## fluorite-type RaF2
HSE06 results
electronic dielectric constant: 2.23
optical index n: 1.49
birefringence: 0.000
below-bandgap Fresnel reflectance: 0.039
electronic contribution to the polarizability: 4.54 Å³ per formula unit